Simulation summary

At the PBEsol+SOC level, Cd3Cu2ZnO6 (C2) (remark: another spin order may be lower) shows a total spin moment per formula unit of 1.7 μB.

According to r2SCAN, MoSi (Pm-3m) (remark: the magnetic order is undecided) has a net moment per formula unit of 0.2 μB.

According to r2SCAN+rVV10, Ce3Au3Bi4 (I-43d) (remark: the magnetic order is undecided) has a total magnetization per formula unit of 3.0 μB.

At the rVV10 level, Ir2CoNiAl4 (P4mm) (remark: another spin order may be lower) shows a magnetic moment of 0.65 μB per formula unit.

At the LDA (VWN) level, MnS (P63/mmc) shows a net magnetic moment of 0.00 μB per formula unit.

According to r2SCAN+rVV10, Sc6O (P-31m) has a total magnetic moment of 0.00 μB/formula unit.

At the r2SCAN level, MnNi4Al3 (R-3m) (remark: the magnetic order is undecided) shows a magnetic moment of 0.00 μB per formula unit.

At the r2SCAN+rVV10 level, CaZn (Pm-3m) shows a net magnetic moment of 0.00 μB per formula unit.